Computed values

Compound; Space group; Case; Functional; Result
hexagonal Ba4CaAl5Sn; P-6m2; -; r²SCAN; "shear modulus μ 24.1 GPa; Young's modulus of elasticity 58.5 GPa; Poisson's ratio σ 0.21; density 4.14 g cm⁻³; bulk modulus (K) 34.2 GPa; A^U 0.05"
C2H5CdN3O5S; P-1; -; r²SCAN+rVV10; "average QTAIM charge of Cd 1.41 e; average QTAIM charge of C 1.10 e; average QTAIM charge of O -1.38 e; average QTAIM charge of N -0.99 e; average QTAIM charge of H 0.44 e; average QTAIM charge of S 4.07 e"
rhombohedral RbEuO2; R-3m; -; r²SCAN; "convex hull distance ΔE_hull 0.0 meV atom⁻¹; atomisation energy per atom 4.66 eV atom⁻¹; density 6.22 g cm⁻³"
tetragonal Cs2CuCl5; I4mm; -; r²SCAN+rVV10; "electron effective mass for density of states calculations 9.8 m_0; 300 K effective density of conduction-band states NC 7.7e+20 per cm³; gap to the next-higher conduction band 4.42 eV; mh* 2.3 m_0; valence-band density-of-states effective mass 2.5 m_0; effective density of states for holes at T = 300 K 9.8e+19 per cm³"
orthorhombic Ca3WO5Cl2; Pnma; -; r²SCAN shifted to the HSE06 gap; "refractive index for 589 nm light polarised parallel to the a-axis 1.86; index of refraction along b at a wavelength of 589 nm 1.88; refractive index n in the crystallographic c direction at λ = 589 nm 1.88"
monoclinic Ca3NiPd; P21/m; -; r²SCAN; "density 3.81 g cm⁻³; decomposition energy ΔEd (compound minus competing phases) 36 meV atom⁻¹; atomisation energy per atom 3.34 eV atom⁻¹; DOS at the Fermi level 0.50 per eV per atom"
triclinic MgSe2O7; P-1; -; r²SCAN with spin–orbit coupling; r2SCAN gap with SOC 3.96 eV
hexagonal Ti2Rh2GaAl; P-6m2; -; HSE06; calculated bandgap 0.00 eV
In3Ga8; Immm; -; r²SCAN; calculated bandgap 0.00 eV
monoclinic MgK2SiTeSe3; Cm; -; r²SCANh; "calculated direct band gap 3.221 eV; median of the optical transition energies 6.498 eV"
CuAu-ordered InGaP2; -; -; r²SCAN; heat capacity per unit mass at 300 K 0.362 J/(g K)
triclinic BaSn7P10; P1; -; r²SCANh; calculated bandgap 1.60 eV
orthorhombic Bi4Se3S3; Pmc21; -; r²SCAN+rVV10 and r²SCAN; "frequency of the most intense Raman mode 174 cm⁻¹; % of total integrated Raman intensity in the dominant peak 20; Raman scattering efficiency S of the strongest mode 19000 ×10⁻⁹ per cm per sr; summed Raman efficiency ΣS_i (all peaks) 95000 ×10⁻⁹ per cm per sr; average high-frequency dielectric constant ε∞ 13.60"
cubic Sr6NbO8 (110) surface; Fm-3m; terminated by a half layer of Sr, with 2 O beneath, from the bulk band edges; HSE06; surface ionization potential (IP) 3.13 eV
tetragonal MgCoAl5; P4/mmm; -; r²SCAN; "volume-specific absorption cross-section σ_abs/V of a small sphere in H₂O (400–700 nm) 10 μm²/μm³; volume-specific absorption cross-section σ_abs/V of a small sphere in H₂O (700–1350 nm) 3.1 μm²/μm³"
orthorhombic Lu7YO12; I212121; at 600 K; r²SCAN; "phonon thermal conductivity 5.6 W m-1 K-1; kL (no isotope scattering) 5.6 W m-1 K-1; lattice thermal conductivity at a crystallite size of 100 nm 3.5 W m-1 K-1; thermal diffusivity due to phonons 2.0 mm²/s; isochoric heat capacity Cv 2.79 MJ/(m³ K); anharmonic phonon line width in % of frequency (heat-capacity-weighted average) 3.0"
GaAl3P3As; Pm; -; PBEsol; volume 21.0 Å³/atom
hexagonal MoS2(0001)/orthorhombic MgSiN2(010); -; -; r²SCAN+rVV10 with HSE06 band edges; "valence band offset (MoS2 relative to MgSiN2) 0.79 eV; conduction band offset (MoS2 relative to MgSiN2) -3.35 eV"
cubic CH4 (methane); I-43m; at 1 GPa; TPSSh; calculated bandgap 9.58 eV
ZnMnAlS4; Imma; -; r²SCAN; "Zn 3d projected DOS at the Fermi level (states/eV per Zn atom) 0.009; Mn 3d projected DOS at the Fermi level (states/eV per Mn atom) 0.51; Al 3p projected DOS at the Fermi level (states/eV per Al atom) 0.010; S 3p projected DOS at the Fermi level (states/eV per S atom) 0.25"
Ti4SiP; P4/mcc; -; r²SCAN; g(EF) 0.46 per eV per atom
orthorhombic Hf5Pd9P7; Amm2; -; r²SCAN; "single-crystal elastic constant C44 48.1 GPa; single-crystal elastic constant C55 71.8 GPa; single-crystal elastic constant C66 73.7 GPa"
delafossite CuRhO2; -; -; r²SCAN; highest polar LO phonon frequency 720 cm⁻¹
orthorhombic Ag3TaSe2S2; Cmm2; -; r²SCAN+rVV10; "u_rms(Se) along a at 298 K 0.138 angstrom; b-axis RMS displacement of Se at 298 K 0.163 angstrom; √⟨u_c²⟩ of Se at 298 K 0.154 angstrom; u_rms(S) along a at 298 K 0.161 angstrom; b-axis RMS displacement of S at 298 K 0.134 angstrom; √⟨u_c²⟩ of S at 298 K 0.148 angstrom"